{"formula": "B2 PdHf", "xc": "MACE-MPA-0 (machine-learned potential)", "unit cell volume (Z = 1) [Å³]": 36.83}
{"formula": "BaWO3", "sg": "Pm-3m", "xc": "DFT (PBEsol)", "volume of the unit cell [Å³]": 65.25, "number of atoms in the cell": 5}